{"compound": "trigonal Mn₂TeO₆", "space_group": "P3̄1c", "lab value": "Mn2TeO6 (trirutile, P42/mnm): density 5.69 g/cm³ (powder, 293 K, pycnometry)", "method": "DFT (r2SCAN)", "density [g/cm³]": 5.55, "energy above competing phases [meV/atom]": 57, "cohesive energy [eV/atom]": 4.51}
{"compound": "wurtzite-stannite Ag₂HgSnSe₄", "lab value": "density 6.523 g/cm³ (orthorhombic, calculated from X-ray data)", "method": "DFT (r2SCAN)", "density [g/cm³]": 6.27, "energy above competing phases [meV/atom]": -10, "cohesive energy [eV/atom]": 2.74, "states at Fermi level [per eV per atom]": 0.004}
{"compound": "orthorhombic lithium strontium scandium silicide LiSr₂ScSi₂", "space_group": "Pmc2₁", "method": "DFT (r2SCAN)", "density [g/cm³]": 3.05, "energy above competing phases [meV/atom]": 32, "cohesive energy [eV/atom]": 3.62}
{"compound": "hexagonal DyBS₃", "space_group": "P6₃/m", "method": "DFT (r2SCAN)", "density [g/cm³]": 3.98, "energy above competing phases [meV/atom]": 126}
{"compound": "tetragonal thorium manganese aluminum germanide ThMn₂AlGe", "space_group": "I4mm", "method": "DFT (r2SCAN)", "density [g/cm³]": 7.60, "energy above competing phases [meV/atom]": 52, "cohesive energy [eV/atom]": 4.42, "states at Fermi level [per eV per atom]": 0.58}
{"compound": "Sc2OsB", "space_group": "R-3m", "method": "DFT (r2SCAN)", "density [g/cm³]": 7.70, "cohesive energy [eV/atom]": 5.56, "states at Fermi level [per eV per atom]": 0.41}
{"compound": "orthorhombic cesium strontium chloride", "space_group": "Cmcm", "method": "DFT (r2SCAN)", "density [g/cm³]": 3.15, "energy above competing phases [meV/atom]": 11, "cohesive energy [eV/atom]": 3.90}
{"compound": "rhombohedral magnesium cadmium molybdenum oxide Mg₂CdMoO₆", "space_group": "R3", "method": "DFT (r2SCAN)", "density [g/cm³]": 5.18, "energy above competing phases [meV/atom]": 52, "cohesive energy [eV/atom]": 5.01}
{"compound": "monoclinic rubidium molybdenum chloride RbMoCl₆", "space_group": "Cm", "method": "r2SCAN+U", "density [g/cm³]": 2.63, "energy above competing phases [meV/atom]": 14}
{"compound": "TaBeB", "space_group": "Imma", "method": "DFT (r2SCAN)", "density [g/cm³]": 11.18, "energy above competing phases [meV/atom]": 90, "cohesive energy [eV/atom]": 6.62, "states at Fermi level [per eV per atom]": 0.10}
{"compound": "orthorhombic Ca₆SiN₂Se", "space_group": "Cmmm", "method": "DFT (r2SCAN)", "density [g/cm³]": 2.88, "energy above competing phases [meV/atom]": -17, "cohesive energy [eV/atom]": 4.09}
{"compound": "B2 ScRu", "space_group": "Pm3̄m", "lab value": "density 7.4 g/cm³ (B2)", "method": "DFT (r2SCAN)", "density [g/cm³]": 7.45, "energy above competing phases [meV/atom]": -34, "cohesive energy [eV/atom]": 5.72, "states at Fermi level [per eV per atom]": 0.76}